tetragonal AgAuBr4 (space group I4/mcm); r2SCAN+rVV10; density: 6.41 g/cm³; formation energy with respect to competing phases: 61 meV atom⁻¹; E_coh: 2.38 eV atom⁻¹
tetragonal InMg5Si (space group P4/mmm); r²SCAN; density: 2.89 g/cm³; formation energy with respect to competing phases: 68 meV atom⁻¹; E_coh: 2.31 eV atom⁻¹; density of states at the Fermi energy: 0.30 per eV per atom
AlI3 (space group Pnma); r2SCAN+rVV10; density: 4.14 g/cm³; formation energy with respect to competing phases: 20 meV atom⁻¹; E_coh: 2.74 eV atom⁻¹ [measured: AlI3 (P21/c): density 3.98 g/cm³ (288 to 298 K), cohesive energy 2.46 eV per atom (heats of formation)]
tetragonal La2N6ThTi2 (space group I4/mmm), no spin; r²SCAN; density: 7.31 g/cm³; E_coh: 6.55 eV atom⁻¹